monoclinic BaZnGaF₇ (space group P2₁/c, monoclinic), Ga antisite on the Zn site, in the growth regime where the defect forms most readily; r2SCAN with HSE06 band edges (remark: further charges may be stable); formation energy with Fermi level at valence band top (charge +1) -4.86 eV